First-principles data

GGA-PBEsol predicts that rhombohedral Ba₂TlSbO₆ in No. 148 (remark: doubtful: the cell is unstable against strain in DFT) has a second-order elastic constant C11 of 152.9 GPa, a second-order elastic constant C12 of 139.1 GPa, a second-order elastic constant C13 of 82.59 GPa, a second-order elastic constant C33 of 199.0 GPa and a second-order elastic constant C44 of 20.78 GPa. PET-OMat-S (machine-learned potential) predicts that tetragonal Pd₂AgSn in No. 123 has a second-order elastic constant C11 of 114.3 GPa, a second-order elastic constant C12 of 116.0 GPa, a second-order elastic constant C13 of 101.2 GPa, a second-order elastic constant C33 of 149.0 GPa and a second-order elastic constant C44 of 33.21 GPa. B3LYP gives monoclinic LiN₃ (lithium azide) in No. 12 (remark: from a calculation that gave no moduli) a second-order elastic constant C11 of 57.5 GPa, a second-order elastic constant C12 of 22.2 GPa, a second-order elastic constant C13 of 10.2 GPa, a second-order elastic constant C33 of 145 GPa, a second-order elastic constant C44 of 1.8 GPa and a second-order elastic constant C66 of 10.0 GPa. PET-OMat-S (machine-learned potential) gives rhombohedral CdBiSbTe in No. 160 a second-order elastic constant C11 of 38.38 GPa, a second-order elastic constant C12 of 20.96 GPa, a second-order elastic constant C13 of 18.13 GPa, a second-order elastic constant C33 of 31.83 GPa and a second-order elastic constant C44 of -5.86 GPa. r²SCAN predicts that tetragonal TiCoNi₂Ge₂ in No. 99 (remark: doubtful: the cell is unstable against strain in DFT) has a second-order elastic constant C11 of 146.0 GPa, a second-order elastic constant C12 of 183.5 GPa, a second-order elastic constant C13 of 113.4 GPa, a second-order elastic constant C33 of 285.5 GPa and a second-order elastic constant C44 of 34.60 GPa. In the lab, LiIn (Fd-3m) shows a C11 of 56 GPa, a C12 of 41.69 GPa (single crystal, 293 K, ultrasonic) and a C44 of 26.66 GPa (single crystal, 293 K, ultrasonic). BLYP gives NaTl-type LiIn (remark: from a calculation that gave no moduli) a second-order elastic constant C11 of 24.3 GPa, a second-order elastic constant C12 of 27.4 GPa, a second-order elastic constant C13 of 27.4 GPa, a second-order elastic constant C33 of 24.3 GPa, a second-order elastic constant C44 of 15.0 GPa and a second-order elastic constant C66 of 15.0 GPa. MACE-MPA-0 (machine-learned potential) predicts that tetragonal V₂NbMo in No. 123 has a second-order elastic constant C11 of 309.7 GPa, a second-order elastic constant C12 of 128.1 GPa, a second-order elastic constant C13 of 123.9 GPa, a second-order elastic constant C33 of 293.3 GPa and a second-order elastic constant C44 of -0.76 GPa. r2SCAN+rVV10 predicts that orthorhombic Cs₂HgCl₄ (cesium tetrachloromercurate) in No. 62 (remark: from a calculation that gave no moduli) has a second-order elastic constant C11 of 37.8 GPa, a second-order elastic constant C12 of 9.4 GPa, a second-order elastic constant C13 of 7.7 GPa, a second-order elastic constant C33 of 14.9 GPa, a second-order elastic constant C44 of 1.9 GPa and a second-order elastic constant C66 of 0.0 GPa. GGA-PBEsol predicts that tetragonal Na₂AlF₅ in No. 123 (remark: doubtful: the cell is unstable against strain in DFT) has a second-order elastic constant C11 of 63.30 GPa, a second-order elastic constant C12 of 4.90 GPa, a second-order elastic constant C13 of 9.67 GPa, a second-order elastic constant C33 of 154.6 GPa and a second-order elastic constant C44 of -9.52 GPa. MEAM (force field) predicts that Fe4Al3 in I4/mmm has a second-order elastic constant C11 of 132.3 GPa, a second-order elastic constant C12 of 155.1 GPa, a second-order elastic constant C13 of 99.71 GPa, a second-order elastic constant C33 of 172.2 GPa and a second-order elastic constant C44 of 66.79 GPa. DFT-LDA predicts that tetragonal AuPd₄ in No. 139 (remark: doubtful: the cell is unstable against strain in DFT) has a second-order elastic constant C11 of 211.8 GPa, a second-order elastic constant C12 of 236.3 GPa, a second-order elastic constant C13 of 206.8 GPa, a second-order elastic constant C33 of 258.9 GPa and a second-order elastic constant C44 of 94.63 GPa. PET-OMAD-S (machine-learned potential) predicts that hexagonal KICl₂ (potassium dichloroiodate) in No. 194 has a second-order elastic constant C11 of 9.79 GPa, a second-order elastic constant C12 of 12.87 GPa, a second-order elastic constant C13 of 8.50 GPa, a second-order elastic constant C33 of 25.31 GPa and a second-order elastic constant C44 of -3.73 GPa.